Computed values

IrPtZn2 (P4/mmm) was studied in r2SCAN meta-GGA (remark: metallic, and in good metals electrons carry most of the heat), where its bulk over shear modulus equals 2.84, its longitudinal sound speed equals 4.50 km/s, its transverse sound speed equals 2.20 km/s, its mean sound speed equals 2.48 km/s, its Debye temperature equals 307 K and its minimum lattice thermal conductivity equals 0.86 W/(m K).